A neutral vacant Cu site ($\mathrm{Va_{Cu}}$) in Cu$_3$Hf$_4$Ir$_2$ScSn$_5$ (C2) was studied in r2SCAN, where its change in net magnetic moment per vacancy equals 0.00 μB. A neutral vacant Ag site ($\mathrm{Va_{Ag}}$) in AgCd$_2$S$_4$Tl (Pmn2$_1$) was studied in r2SCAN+rVV10, where its change in net magnetic moment per vacancy equals 0.00 μB.